β-Li2TiO3 in C2/c / r2SCAN+U, harmonic, at constant volume / CV at 298 K (harmonic, r²SCAN+U): 111.0 J/(mol K) [observed: heat capacity = 109.9 J/(mol K) (298.15 K)]
LiNi3O4 in Pm-3m / r2SCAN+U, harmonic, at constant volume / CV at 298 K (harmonic, r²SCAN+U): 160.0 J/(mol K)